We ran r²SCAN on Sr₂CePtO₆ (space group P2₁/c, no. 14) and found that its formation energy is -2.61 eV/atom.
When n-type conduction in Pb₄ZrTi₃O₁₂ (PZT 25/75) (space group I4mm, no. 107) is calculated with HSE06 + SOC, the highest power factor over relaxation time (300 K) is 16 ×10¹⁰ W/(m K² s), the highest power factor over relaxation time (600 K) is 31 ×10¹⁰ W/(m K² s) and the highest power factor over relaxation time (900 K) is 43 ×10¹⁰ W/(m K² s).
We ran r²SCAN on the (210) surface of VNiGe (space group Pnma, no. 62) and found that its work function is 4.75 eV.
When Mg3OSe2 (space group Immm) is calculated with MS0, the electron effective mass is 0.22 m_e.
When Mg4TeSe2S (space group P-4m2) is calculated with r2SCAN+rVV10, the electron effective mass is 0.25 m_e.
We ran r2SCAN+rVV10 on GaAl₃Sb₄ (space group P4̄3m, no. 215) and found that its theoretical least direct gap is 0.97 eV.
We ran HSE06 on SrVN2 (space group P21/c) and found that its theoretical band gap is 1.46 eV.
We ran r²SCAN on Sr₄Pt₂Ag (space group Cm, no. 8) and found that its electrons per atom (filled shells, Pt 5d) is 9.6, its band centre from the Fermi level (filled shells, Pt 5d) is -2.71 eV, its electrons per atom (filled shells, Ag 4d) is 9.9 and its band centre from the Fermi level (filled shells, Ag 4d) is -5.06 eV.